amorphous Si42Al23Zr23B12 oxide
functional: r²SCAN+rVV10
remark: a learned potential made the glass
longitudinal speed of sound: 5.59 km/s
transverse speed of sound: 3.21 km/s